* Cs2Cd(SeO3)2 in No. 166, electrons in the conduction band: r2SCAN with spin–orbit coupling maximum power factor per unit relaxation time (PF/τ) at 300 K 4.6 ×10¹⁰ W/(m K² s), maximum power factor per unit relaxation time (PF/τ) at 600 K 11 ×10¹⁰ W/(m K² s), maximum power factor per unit relaxation time (PF/τ) at 900 K 15 ×10¹⁰ W/(m K² s)
* amorphous Hf0.6Al0.4O0.72N0.72: r2SCAN+rVV10 (remark: a learned potential made the glass) ion-clamped dielectric constant 5.18, total static dielectric constant 19.7
* NbW2B4 in No. 71: r2SCAN shortest B–B distance 1.83 Å, d_NN(W–B) 2.31 Å, d_NN(Nb–B) 2.41 Å
* Cu4ZnCdSn2S8 in C2, -1% biaxial strain in the (001) plane: HSE06 calculated E_gap 1.40 eV